Computed values

Task: estimate the r²SCAN result for a film of scandium monosilicide on AlGaN₂(10-10).
Answer: interfacial energy γ 0.91 J/m²

Q: What does Boltzmann equation in r2SCAN, with Ca's mass set to 87.6 give for Ca₆N₃I₂Br in No. 164 (temperature: 300, grain: 20, mass of: Ca, mass: 87.6)?
A: The share of κ_lat due to interband phonon tunnelling at room temperature (r2SCAN, Boltzmann equation, mass substitution on one element) is 5.40 %, the Γ_4ph/Γ_total of heat-carrying phonons at room temperature (r2SCAN, BTE, mass of one element changed) is 9.9 %, the phonon MFP at 50% κL accumulation at room temperature from the r2SCAN BTE with the atomic mass of one element modified is 11.4 nm, the BTE-calculated LTC along the a axis at room temperature using r2SCAN with one element assigned a different mass is 4.46 W/(m K), the b-axis lattice thermal conductivity at room temperature (BTE, r2SCAN) with the atomic mass of one element changed is 4.46 W/(m K) and the phonon thermal conductivity in the c direction at room temperature from the BTE with r2SCAN force constants and one element assigned a different mass is 1.92 W/(m K).

Task: estimate the r2SCAN+rVV10 result for a (10-10)-oriented surface of cesium indium bromide (Cs₃In₂Br₉) in No. 194 (terminated by half a layer of Cs, with Br beneath).
Answer: outward shift δz of outer Cs atoms with respect to mid-slab -0.25 angstrom

Task: estimate the r²SCAN result for silver ruthenium fluoride (Ag₆RuF₁₂) in No. 148.
Answer: E above hull 12 meV/atom, atomization energy per atom 3.26 eV per atom and mass density 5.65 g/cm³

Q: What does rev-vdW-DF2 give for ZnTl2SiP4 in I-42m?
A: The lowest zone-centre optic mode frequency (negative when imaginary) is 51.86 cm⁻¹.

Q: What does r²SCAN give for the Ti-Mn-Ga compound Ti₂Mn₄Ga₃ in No. 12 (remark: metallic, and in good metals electrons carry most of the heat)?
A: The bulk modulus divided by modulus of rigidity is 1.55, the longitudinal wave velocity is 5.13 km/s, the transverse acoustic velocity is 3.02 km/s, the average sound velocity is 3.35 km/s, the Debye temperature is 405 K and the minimal lattice thermal conductivity (k_min) is 1.0 W/(m K).

Task: estimate the r²SCAN result for BaHf(BO₃)₂ in No. 167.
Answer: average Bader volume of Ba 24.5 Å3, average Bader volume of Hf 9.8 Å3, average Bader volume of B 1.6 Å3 and average Bader volume of O 15.4 Å3

Task: estimate the r²SCAN result for the (0001) surface of Zr2Fe3Si in P63/mmc (ending in half a plane of Si over Zr).
Answer: isotropic surface stress f (tensile positive) 3.2 N/m

Q: What does r2SCAN+rVV10 give for C₁₃H₁₄N₆O₆ in No. 2?
A: The effective electron mass at 5° to the [1−10] direction is 13 m0 and the effective electron mass at 10° to the [110] direction is 17 m0.

Q: What does HSE give for Co₃Mn₄SiO₁₃(OH)₃ in No. 1?
A: The computed E_gap is 2.5 eV.

Q: What does r2SCAN+U give for Cu2WO4 in I41/a?
A: The mass density is 4.63 g/cm³ and the E_hull (compound itself excluded from the hull) is 174 meV/atom.

Task: estimate the r2SCAN+SOC result for CsRbK₂Sb₂O₅ in No. 8.
Answer: VB spin splitting 0.00 meV and SOC-induced conduction-band spin splitting 0.00 meV

Task: estimate the r²SCAN result for Ir2NiCuAl2 in P4mm (-2.4% uniaxial strain along [110]).
Answer: a 2.936 angstrom, c lattice constant 17.51 angstrom, mass density 12.34 g/cm³, average nearest-neighbor distance 2.487 angstrom, shortest bond length from Ni to its first coordination sphere 2.420 angstrom and longest Ni bond length in the first coordination shell 2.936 angstrom

Q: What does r²SCAN give for B1 TiC (100) (remark: on (100), O next to Ti, H to C)?
A: The r2SCAN energy of H₂O fragments coadsorbed on neighboring sites is -0.50 eV.

Q: What does r2SCAN with HSE06 band edges give for Si incorporated on the Al sublattice in aluminum vanadium oxide (AlVO₄) in No. 2 (2i site at (0.46, 0.38, 0.71), under the growth conditions most favorable for the defect) (remark: further charges may be stable)?
A: The formation energy for EF in the middle of the band gap is 0.44 eV.

Q: What does r2SCAN+rVV10 give for Ba₃GaS₄Cl in No. 62?
A: The E above hull is 0.0 meV/atom, the atomization energy per atom is 4.79 eV per atom and the mass density is 4.34 g/cm³.